Computed values

intermetallic AgCuSn2 [Pnnm] was studied in PBEsol, where its conventional cell volume equals 163.7 Å³, its number of formula units Z equals 2 and its volume per atom equals 20.46 Å³. pyrochlore Zr2Lu2O7 [Fd-3m] was studied in PBEsol, where its conventional cell volume equals 1112 Å³, its number of atoms in the cell equals 88 and its volume per atom equals 12.64 Å³. Within LDA, Mn3Si (manganese silicide) [Fm-3m] (remark: doubtful: the cell isn't fully relaxed) is found to have a conventional cell volume (Z = 4) of 164.3 Å³. Within PBEsol, Ga2B3P5 [Imm2] is found to have a conventional cell volume of 290.2 Å³, a number of atoms in the cell of 20 and a volume per atom of 14.51 Å³. Within r²SCAN, AlGaPt2Zr2Li2 [P-4m2] is found to have a conventional cell volume (8 atoms) of 126.3 Å³. Within PBE, CaF2 (calcium fluoride) [Pnnm] is found to have a conventional cell volume of 99.04 Å³ and a number of formula units Z of 2. Within r²SCAN, SrZnAl2S5 (strontium zinc aluminum sulfide) [C222] is found to have a conventional cell volume of 3237 Å³ and a number of atoms in the cell of 144. spinel Cr2CdSe4 [Fd-3m] was studied in PBE+D3 (remark: D3 may have made this false), where its conventional cell volume equals 1225 Å³ and its number of atoms in the cell equals 56. Hf2ZrSe6 [P-31m] was studied in r2SCAN+D4, where its conventional cell volume equals 232.6 Å³ and its number of formula units Z equals 1. Y3Al4C5 (yttrium aluminum carbide) [P63/mmc] was studied in r²SCAN, where its conventional cell volume equals 324.0 Å³ and its number of formula units Z equals 2. C12H16Cl2AgN4O2 [P-1] was studied in rVV10, where its conventional cell volume (Z = 1) equals 371.1 Å³. Within PBEsol, CsAg5Bi2 [P3m1] is found to have a conventional cell volume of 219.2 Å³ and a number of formula units Z of 1.